According to HSE, ZnSn(BO3)2 (R-3) has a net moment per formula unit of 0.00 μB.
At the r²SCAN level, Mo3Mn3B8 (Pmm2) (remark: the magnetic order is undecided) shows a magnetic moment per formula unit of 0.00 μB.
According to PBEsol+SOC, TlUF6 (R-3) (remark: another spin order may be lower) has a magnetic moment of 0.77 μB per formula unit.
According to WC, TiVO4 (I-4m2) has a magnetic moment per formula unit of 0.98 μB.